DFT results

ordered Cs₀.₅Rb₀.₅VAs₂ (space group F-43m)
functional: hybrid DFT (HSE06)
calculated E_gap: 0.00 eV